DFT results

Compound; Symmetry; Functional; Result
CaLaCuAu; F-43m, no. 216; r²SCAN; "elastic constant (C11) 89.0 GPa; elastic constant (C12) 45.5 GPa; elastic constant (C44) 24.5 GPa"
Hf2TiNbO; P4/mmm, no. 123; r²SCAN; "elastic constant (C11) 241 GPa; elastic constant (C12) 110 GPa; elastic constant (C13) 136 GPa; elastic constant (C33) 221 GPa; elastic constant (C44) 97.7 GPa; elastic constant (C66) 80.6 GPa"
BaFe2O4; Cmc21, no. 36; r²SCAN+U and HSE06; "elastic constant (C44) 33.1 GPa; elastic constant (C55) 30.4 GPa; elastic constant (C66) 32.4 GPa"
TiVS3; P21/m, no. 11; r²SCAN; "elastic constant (C44) 57.0 GPa; elastic constant (C55) 46.0 GPa; elastic constant (C66) 48.6 GPa; elastic constant (C15) -4.1 GPa; elastic constant (C25) 2.4 GPa; elastic constant (C35) 17.2 GPa"